La4GeAsSe2 (P2/m) was studied in GGA-PBEsol, where its density of states N(E) averaged over approximately E_F ± 0.4 eV equals 0.330 states/eV per atom. monoclinic BaAgZnF7 (P2_1/c) was studied in r2SCAN shifted to the HSE06 gap, where its calculated energy difference ΔE (absorption onset minus band gap) equals 0.04 eV, its threshold energy for direct absorption of 10 per micrometer equals 2.94 eV, its α at 589 nm (direct transitions only) equals 0.00 per μm and its maximum theoretical PV efficiency for a 0.5-micrometer-thick absorber (direct absorption only) equals 8.1 %. A neutral gallium interstitial in trigonal In4Ga4S3Se5 (P3m1) (48 atoms/cell) was studied in HSE06+D3(BJ), where its calculated largest energy gap near the Fermi level equals 0.938 eV and its calculated E_gap (HOMO-LUMO) equals 0.000 eV. monoclinic ordered Cd0.8Hg0.2O (C2/m) (under biaxial strain of +2.4% in the (001) plane) was studied in SevenNet-0 (machine-learned potential), where its E_strain equals 6.136 meV/atom and its average in-plane stress (tensile positive) equals 2.575 GPa. An interstitial gold atom in amorphous Si3N4 (averaged over sites) was studied in HSE (remark: this method missed its lab check in oxides; a learned potential made the glass), where its vertical defect level above E_v, charge state 0 to -1 equals 2.88 eV, its unrelaxed charge transition level, energy below E_CBM, 0 → -1 in the 0 geometry equals 1.28 eV, its vertical defect level above E_v, charge state -1 to 0 equals 1.12 eV and its unrelaxed charge transition level, energy below E_CBM, -1 → 0 in the -1 geometry equals 3.09 eV. cubic Pd3In7 (Im-3m) was studied in r²SCAN, where its shear modulus G equals 44.0 GPa, its elastic modulus equals 113 GPa, its Poisson ratio equals 0.28, its volumetric mass density equals 8.69 g/cm^3, its bulk modulus B equals 86.3 GPa and its universal anisotropy index A^U equals 0.10. orthorhombic MnSbS2Cl (Pnma) was studied in r2SCAN+rVV10, where its elastic stiffness constant C44 equals 33.5 GPa, its elastic stiffness constant C55 equals 26.0 GPa and its elastic stiffness constant C66 equals 27.8 GPa. Within r²SCAN, cubic MgZrIrPt (F-43m) is found to have a λ_dip (reflectance) of 490 nm and a R_min at the reflectivity dip of 37 %.